## tetragonal Sr-Mn-Pb compound SrMnPb₂ (space group I4/mmm)
DFT (r2SCAN) results
remark: not the ground state
volume of the unit cell (16 atoms): 488.0 Å³
volume per atom: 30.50 Å³